According to DFT-r2SCAN, HfP2 (P4/nmm) has a frequency of the lowest Γ-point optical mode (negative values denote imaginary frequencies) of 51.84 1/cm.
At the DFT-PBEsol level, NiZrO3 (R-3) shows a frequency of the lowest Γ-point optical mode (negative values denote imaginary frequencies) of 164.1 1/cm.
According to HSE06+D3(BJ), 1T-NbTe<sub>2</sub> (-0.5% [1-100] uniaxial strain) has a frequency of the lowest Γ-point optical mode (negative values denote imaginary frequencies) of 122.2 1/cm.
At the DFT (LDA) level, orthorhombic SnGe<sub>5</sub>Si<sub>2</sub> (Cmm2) shows a frequency of the lowest Γ-point optical mode (negative values denote imaginary frequencies) of 69.85 1/cm.